Task: estimate the HSE06 result for the (110) surface of Sr3Cu2O5 in Immm (ending in Sr3Cu2O3 over 2 O, from the bulk band edges).
Answer: E_vac − E_CBM 1.7 eV

Q: What does HISS give for the (010) surface of TlHClBr in Cm (12.5 Å film)?
A: The calculated min. direct gap is 4.749 eV.

Task: estimate the r2SCAN+rVV10 result for triclinic HZO (110) [baddeleyite (110)] grown on hexagonal praseodymium bromide (11-20).
Answer: work of separation per unit area 0.285 J/m², minimum atom–atom distance between film and substrate 2.97 Å and interface dipole potential 0.265 eV

Q: What does r2SCAN+rVV10 give for C13H10BrNO2 in P-1?
A: The bulk modulus K is 12 GPa.

Task: estimate the r2SCAN result for NiPt2CoFe2 in P4mm.
Answer: volume per atom 13 Å^3/atom

Task: estimate the r2SCAN with HSE06 band edges result for Ho_{i} in M-type TaHoO4.
Answer: ZPL for capture of a valence-band hole (initial charge state +2) 3.74 eV, Franck-Condon shift dFC for capture of a hole by a center of charge +2 0.60 eV, mean phonon energy Eph for capture of a hole by the +2 charge state 61 meV, lower-bound estimate of the Huang–Rhys parameter S for hole trapping in charge state +2 9.8, classical energy barrier for hole capture by multiphonon emission at charge +2 4.11 eV and vertical emission energy for radiative hole capture by the +2 state 3.14 eV

Q: What does r2SCAN give for Zr3N2 in R-3m (remark: without LO-TO splitting)?
A: The maximum zone-center phonon frequency (no LO-TO splitting) is 481 1/cm.

Q: What does rVV10 give for ordered PtSSe0.5Te0.5 in Pm (applied [010]–[100] shear of +1.5%)?
A: The lowest optical phonon frequency at Γ (imaginary shown as negative) is 92.53 1/cm.

Task: estimate the LDA result for SnAg2BeTe4 in P1.
Answer: electronic density of states near the Fermi level (within about 0.4 eV) 0.261 states/eV per atom

Q: What does HSE06 give for Cd2OsH6 in Fm-3m?
A: The calculated minimum direct energy gap is 4.08 eV, the calculated SOC-corrected band gap is 3.43 eV and the calculated Eg^dir (with SOC) is 3.95 eV.

Task: estimate the r2SCAN result for NpUN4 in R-3m.
Answer: DOS at the Fermi level (SOC included) 0.58 per eV per atom

Task: estimate the r2SCAN+rVV10 result for CsSiF5(11-20) surface in R3m.
Answer: E_surf 0.2 J/m²